{"compound": "F4PdTl2", "space_group": "No. 123", "method": "r2SCAN+rVV10", "net magnetization [μB per atom]": 0.00}
{"compound": "H6NaOsY", "space_group": "No. 216", "method": "r2SCAN+rVV10", "net magnetization [μB per atom]": 0.00}
{"compound": "Cl3MoN", "space_group": "No. 102", "method": "rev-vdW-DF2", "net magnetization [μB per atom]": 0.00}
{"compound": "Cl6MnNb", "space_group": "No. 15", "method": "r2SCAN+U+rVV10", "remark": "the magnetic order is undecided", "net magnetization [μB per atom]": 0.50}
{"compound": "ZrSiH", "space_group": "Cmcm", "method": "r2SCAN", "net magnetization [μB per atom]": 0.00}
{"compound": "Li2Mg2HgCd5", "space_group": "R-3m", "method": "r2SCAN", "net magnetization [μB per atom]": 0.00}
{"compound": "HfPbPd", "space_group": "No. 129", "method": "r2SCAN+rVV10", "net magnetization [μB per atom]": 0.00}
{"compound": "AcAlGe", "space_group": "No. 187", "method": "r2SCAN", "net magnetization [μB per atom]": 0.00}
{"compound": "Cl6CrCuRb2", "space_group": "No. 164", "method": "r2SCAN+U", "net magnetization [μB per atom]": 0.00}
{"compound": "AlBr2ClO6", "space_group": "No. 5", "method": "r2SCAN", "net magnetization [μB per atom]": 0.00}
{"compound": "Al4Ga2Ti3Zn", "space_group": "No. 65", "method": "r2SCAN", "net magnetization [μB per atom]": 0.00}
{"compound": "Cl2Pd", "space_group": "No. 58", "method": "PBE", "net magnetization [μB per atom]": 0.00}
{"compound": "PbBr6", "space_group": "C2/m", "method": "r2SCAN", "net magnetization [μB per atom]": 0.00}
{"compound": "CaCd2N", "space_group": "No. 129", "method": "PBE", "net magnetization [μB per atom]": 0.00}
{"compound": "BiAu3S3", "space_group": "R3c", "method": "r2SCAN+rVV10", "net magnetization [μB per atom]": 0.00}
{"compound": "Ge3VY", "space_group": "No. 194", "method": "PBE", "net magnetization [μB per atom]": 0.00}
{"compound": "In2Ti", "space_group": "No. 123", "method": "LDA", "net magnetization [μB per atom]": 0.09}
{"compound": "Mo2N", "space_group": "No. 58", "method": "PBE", "net magnetization [μB per atom]": 0.00}
{"compound": "Be2C", "space_group": "No. 225", "method": "r2SCAN+rVV10", "net magnetization [μB per atom]": 0.00}
{"compound": "BiCaCu", "space_group": "No. 186", "method": "PBE", "net magnetization [μB per atom]": 0.00}
{"compound": "AlCs2F6Li", "space_group": "No. 166", "method": "r2SCAN", "net magnetization [μB per atom]": 0.00}
{"compound": "Os2Pt", "space_group": "No. 166", "method": "r2SCAN", "net magnetization [μB per atom]": 0.00}
{"compound": "B6Ba2CdO12", "space_group": "No. 148", "method": "r2SCAN", "net magnetization [μB per atom]": 0.00}
{"compound": "YHf2NbO8", "space_group": "P2/c", "method": "r2SCAN", "net magnetization [μB per atom]": 0.00}
{"compound": "LuTc2", "space_group": "No. 194", "method": "r2SCAN", "net magnetization [μB per atom]": 0.00}
{"compound": "BaBe2O7Si2", "space_group": "No. 5", "method": "r2SCAN", "net magnetization [μB per atom]": 0.00}
{"compound": "Br6Na2Zr", "space_group": "No. 162", "method": "r2SCAN", "net magnetization [μB per atom]": 0.00}
{"compound": "Cu3O4P", "space_group": "No. 31", "method": "r2SCAN", "net magnetization [μB per atom]": 0.00}
{"compound": "B4CePtTa3", "space_group": "No. 44", "method": "PBE", "net magnetization [μB per atom]": 0.00}
{"compound": "NO2V3", "space_group": "No. 123", "method": "PBE", "net magnetization [μB per atom]": 0.00}
{"compound": "Bi2Y", "space_group": "No. 12", "method": "r2SCAN+rVV10", "net magnetization [μB per atom]": 0.00}
{"compound": "AsSbSc2", "space_group": "No. 166", "method": "r2SCAN+rVV10", "net magnetization [μB per atom]": 0.00}